Computed values

At the r²SCAN level, CoGaN2 [I-42d] shows a magnetic moment of 0.00 μB/formula unit. According to RPBE, BiCu3O2(SeO3)2Cl francisite (remark: in its own antiferromagnetic order) has a magnetic moment of 0.00 μB/formula unit. According to HSE06, SrCr2C2 [I4/mmm] (remark: another spin order may be lower) has a magnetic moment of 4.84 μB/formula unit. According to r2SCAN+D4, ZrBi3 [I4/mcm] (remark: the magnetic order is undecided) has a magnetic moment of 0.33 μB/formula unit.